Simulation summary

At the r²SCAN level, Au6Zn2Al in C2/m shows an energy above hull of 22 meV/atom, a cohesive energy of 3.21 eV/atom, a states at Fermi level of 0.19 per eV per atom, an unenhanced Sommerfeld coefficient of 4.14 mJ/(mol K²), a density of 15.04 g/cm³ and a formation energy with spin-orbit coupling of -0.217 eV/atom. At the r²SCAN level, ZrTiInAl in P4mm shows an energy above hull of 46 meV/atom, a cohesive energy of 4.48 eV/atom, a states at Fermi level of 0.72 per eV per atom, an unenhanced Sommerfeld coefficient of 6.76 mJ/(mol K²) and a density of 6.13 g/cm³. According to r²SCAN, SrMn2Si2 in I4/mmm has an energy above hull of 0.0 meV/atom, a cohesive energy of 3.98 eV/atom, a states at Fermi level of 0.23 per eV per atom, an unenhanced Sommerfeld coefficient of 2.75 mJ/(mol K²) and a density of 4.43 g/cm³. At the r²SCAN level, Hf2Cr4Al3C3 in C2/c shows an energy above hull of 45 meV/atom, a cohesive energy of 5.46 eV/atom, a states at Fermi level of 0.43 per eV per atom, an unenhanced Sommerfeld coefficient of 12.2 mJ/(mol K²), a density of 7.53 g/cm³ and a formation energy with spin-orbit coupling of -0.438 eV/atom. According to r²SCAN, Sr2NiPd3Sn4 in P-4m2 has an energy above hull of 18 meV/atom, a cohesive energy of 4.01 eV/atom, a states at Fermi level of 0.49 per eV per atom, an unenhanced Sommerfeld coefficient of 11.6 mJ/(mol K²), a density of 7.51 g/cm³ and a formation energy with spin-orbit coupling of -0.646 eV/atom. At the r2SCAN+rVV10 level, Y3GeTe2 in P-3m1 shows an energy above hull of 40 meV/atom, a cohesive energy of 5.17 eV/atom, a states at Fermi level of 0.30 per eV per atom, an unenhanced Sommerfeld coefficient of 4.32 mJ/(mol K²), a density of 5.89 g/cm³ and a formation energy with spin-orbit coupling of -1.481 eV/atom. At the r²SCAN level, Zr3Co2RuGa3 in P-62m shows an energy above hull of 26 meV/atom, a cohesive energy of 5.16 eV/atom, a states at Fermi level of 0.56 per eV per atom, an unenhanced Sommerfeld coefficient of 11.97 mJ/(mol K²) and a density of 8.12 g/cm³. At the r²SCAN level, Sc7Ga2Te2 in Imm2 shows an energy above hull of 18 meV/atom, a cohesive energy of 4.29 eV/atom, a states at Fermi level of 0.58 per eV per atom, an unenhanced Sommerfeld coefficient of 15.1 mJ/(mol K²), a density of 4.70 g/cm³ and a formation energy with spin-orbit coupling of -0.793 eV/atom.